DFT results

r2SCAN with spin–orbit coupling run on InI (Cmcm, orthorhombic), hole transport finished: peak thermoelectric power factor per relaxation time at 300 K for a thermopower magnitude of 100 μV/K or more = 7.7 ×10¹⁰ W/(m K² s)
r2SCAN with spin–orbit coupling run on Sr₃Si₂As₄ (C2/c, monoclinic), conduction electrons finished: peak thermoelectric power factor per relaxation time at 300 K for a thermopower magnitude of 100 μV/K or more = 6.5 ×10¹⁰ W/(m K² s)
r2SCAN with spin–orbit coupling run on Hf7TiO16 (P-1), electrons (remark: The electrons are so heavy that they may hop rather than move in bands, which the calculation assumes) finished: maximum PF/τ at 300 K = 0.81 ×10¹⁰ W/(m K² s), maximum PF/τ at 600 K = 0.60 ×10¹⁰ W/(m K² s), maximum PF/τ at 900 K = 0.54 ×10¹⁰ W/(m K² s)
HSE06 with spin–orbit coupling run on CaLa2Te4 (I-42d), electrons finished: maximum PF/τ at 300 K = 14 ×10¹⁰ W/(m K² s), maximum PF/τ at 600 K = 34 ×10¹⁰ W/(m K² s), maximum PF/τ at 900 K = 50 ×10¹⁰ W/(m K² s)
r2SCAN with spin–orbit coupling run on PdBaNaH₃ (P6₃/mmc, hexagonal), conduction electrons finished: maximum PF/τ at 300 K = 34 ×10¹⁰ W/(m K² s), maximum PF/τ at 600 K = 82 ×10¹⁰ W/(m K² s), maximum PF/τ at 900 K = 110 ×10¹⁰ W/(m K² s)
HSE06 with spin–orbit coupling run on ScAgP₂Se₆ (P3̄1c, trigonal), hole transport finished: maximum PF/τ at 300 K = 16 ×10¹⁰ W/(m K² s), maximum PF/τ at 600 K = 22 ×10¹⁰ W/(m K² s), maximum PF/τ at 900 K = 28 ×10¹⁰ W/(m K² s)
HSE06 with spin–orbit coupling run on Cu2MgTiSe4 (I-42m), electrons finished: maximum PF/τ at 300 K = 8.0 ×10¹⁰ W/(m K² s), maximum PF/τ at 600 K = 24 ×10¹⁰ W/(m K² s), maximum PF/τ at 900 K = 35 ×10¹⁰ W/(m K² s)
HSE06 with spin–orbit coupling run on TaInO₄ (Cmmm, orthorhombic), conduction electrons finished: peak thermoelectric power factor per relaxation time at 600 K for a thermopower magnitude of 100 μV/K or more = 12 ×10¹⁰ W/(m K² s)
r2SCAN with spin–orbit coupling run on NaCuSe (P4/nmm), electrons (remark: The undoped crystal's own electrons and holes change the coefficient by 10 μV/K or more up to 10¹⁸ per cm³ at 900 K, and the second set's often at heavier doping and lower temperature too. Those values hang on the gap, and on giving electrons and holes the same relaxation time. r2SCAN usually makes a gap too narrow. HSE06 gives these bands a gap of 1.16 eV) finished: maximum PF/τ at 300 K = 1.4 ×10¹⁰ W/(m K² s), maximum PF/τ at 600 K = 3.8 ×10¹⁰ W/(m K² s), maximum PF/τ at 900 K = 6.9 ×10¹⁰ W/(m K² s)
HSE06 with spin–orbit coupling run on Ga₃BN₄ (Cm, monoclinic), hole transport finished: peak thermoelectric power factor per relaxation time at 300 K for a thermopower magnitude of 100 μV/K or more = 5.1 ×10¹⁰ W/(m K² s)
HSE06 with spin–orbit coupling run on In₂SrBa₂As₄ (C2/m, monoclinic), hole transport finished: maximum PF/τ at 300 K = 7.1 ×10¹⁰ W/(m K² s), maximum PF/τ at 600 K = 19 ×10¹⁰ W/(m K² s), maximum PF/τ at 900 K = 32 ×10¹⁰ W/(m K² s)
HSE06 with spin–orbit coupling run on BaAlBO₃F₂ (P6̄2c, hexagonal), conduction electrons finished: maximum PF/τ at 300 K = 2.8 ×10¹⁰ W/(m K² s), maximum PF/τ at 600 K = 7.6 ×10¹⁰ W/(m K² s), maximum PF/τ at 900 K = 14 ×10¹⁰ W/(m K² s)
HSE06 with spin–orbit coupling run on Sn₂MgO₃ (Pnma, orthorhombic), hole transport finished: maximum PF/τ at 600 K = 14 ×10¹⁰ W/(m K² s), maximum PF/τ at 900 K = 22 ×10¹⁰ W/(m K² s)
r2SCAN with spin–orbit coupling run on HgCu₂GeSeS₃ (Cm, monoclinic), hole transport (remark: The undoped crystal's own electrons and holes change the coefficient by 10 μV/K or more up to 10¹⁸ per cm³ at 300 K, up to 10¹⁹ at 600 K and up to 10²⁰ at 900 K, and the second set's often at heavier doping and lower temperature too. Those values, of which some even have their sign reversed, hang on the gap, and on giving electrons and holes the same relaxation time. r2SCAN usually makes a gap too narrow. HSE06 gives these bands a gap of 0.95 eV) finished: maximum PF/τ at 300 K = 16 ×10¹⁰ W/(m K² s), maximum PF/τ at 600 K = 46 ×10¹⁰ W/(m K² s), maximum PF/τ at 900 K = 71 ×10¹⁰ W/(m K² s)
r2SCAN with spin–orbit coupling run on Zn2Ge2As3P (C2), electrons (remark: The undoped crystal's own electrons and holes change the coefficient by 10 μV/K or more up to 10¹⁸ per cm³ at 900 K, and the second set's often at heavier doping and lower temperature too. Those values hang on the gap, and on giving electrons and holes the same relaxation time. r2SCAN usually makes a gap too narrow. HSE06 gives these bands a gap of 1.30 eV) finished: peak thermoelectric power factor per relaxation time at 300 K for a thermopower magnitude of 100 μV/K or more = 11 ×10¹⁰ W/(m K² s), peak thermoelectric power factor per relaxation time at 600 K for a thermopower magnitude of 100 μV/K or more = 48 ×10¹⁰ W/(m K² s)
r2SCAN with spin–orbit coupling run on ZnLi₂Cl₄ (Fd3̄m, cubic), hole transport finished: maximum PF/τ at 300 K = 23 ×10¹⁰ W/(m K² s), maximum PF/τ at 600 K = 38 ×10¹⁰ W/(m K² s), maximum PF/τ at 900 K = 46 ×10¹⁰ W/(m K² s)
r2SCAN with spin–orbit coupling run on YWN3 (R3c), electrons finished: maximum PF/τ at 300 K = 24 ×10¹⁰ W/(m K² s), maximum PF/τ at 600 K = 45 ×10¹⁰ W/(m K² s), maximum PF/τ at 900 K = 62 ×10¹⁰ W/(m K² s)
HSE06 with spin–orbit coupling run on LiZnSb (F-43m), holes finished: maximum PF/τ at 300 K = 4.4 ×10¹⁰ W/(m K² s), maximum PF/τ at 600 K = 15 ×10¹⁰ W/(m K² s), maximum PF/τ at 900 K = 32 ×10¹⁰ W/(m K² s)
r2SCAN with spin–orbit coupling run on VN (I4₁md, tetragonal), hole transport (remark: The undoped crystal's own electrons and holes change the coefficient by 10 μV/K or more up to 10¹⁹ per cm³ at 300 K, up to 10²⁰ at 600 K and up to 10²⁰ at 900 K, and the second set's often at heavier doping and lower temperature too. Those values hang on the gap, and on giving electrons and holes the same relaxation time. r2SCAN usually makes a gap too narrow. HSE06 gives these bands a gap of 0.34 eV) finished: maximum PF/τ at 300 K = 6.7 ×10¹⁰ W/(m K² s), maximum PF/τ at 600 K = 23 ×10¹⁰ W/(m K² s), maximum PF/τ at 900 K = 49 ×10¹⁰ W/(m K² s)
r2SCAN with spin–orbit coupling run on BiCuBa (P6₃/mmc, hexagonal), hole transport (remark: The undoped crystal's own electrons and holes change the coefficient by 10 μV/K or more up to 10²⁰ per cm³ at 300 K, up to 10²⁰ at 600 K and up to 10²⁰ at 900 K, and the second set's often at heavier doping and lower temperature too. Those values, of which some even have their sign reversed, hang on the overlap, and on giving electrons and holes the same relaxation time. r2SCAN can close a real gap) finished: maximum PF/τ at 300 K = 1.3 ×10¹⁰ W/(m K² s), maximum PF/τ at 600 K = 4.8 ×10¹⁰ W/(m K² s)
HSE06 with spin–orbit coupling run on HfBa₂S₄ (I4/mmm, tetragonal), hole transport finished: maximum PF/τ at 300 K = 22 ×10¹⁰ W/(m K² s), maximum PF/τ at 600 K = 45 ×10¹⁰ W/(m K² s), maximum PF/τ at 900 K = 57 ×10¹⁰ W/(m K² s)
HSE06 with spin–orbit coupling run on rutile PtO₂, conduction electrons finished: maximum PF/τ at 300 K = 25 ×10¹⁰ W/(m K² s), maximum PF/τ at 600 K = 63 ×10¹⁰ W/(m K² s), maximum PF/τ at 900 K = 99 ×10¹⁰ W/(m K² s)
r2SCAN with spin–orbit coupling run on Y₂VO₈As (I4̄m2, tetragonal), conduction electrons finished: maximum PF/τ at 300 K = 5.5 ×10¹⁰ W/(m K² s), maximum PF/τ at 600 K = 11 ×10¹⁰ W/(m K² s), maximum PF/τ at 900 K = 13 ×10¹⁰ W/(m K² s)
HSE06 with spin–orbit coupling run on CaBaSiS₄ (P2₁/m, monoclinic), conduction electrons finished: maximum PF/τ at 300 K = 4.1 ×10¹⁰ W/(m K² s), maximum PF/τ at 600 K = 12 ×10¹⁰ W/(m K² s), maximum PF/τ at 900 K = 22 ×10¹⁰ W/(m K² s)